{"compound": "AsSbSe3", "space_group": "P21/c", "method": "r2SCAN+rVV10", "volume of the unit cell (Z = 4) [Å³]": 550.4, "volume per atom [Å³]": 27.52}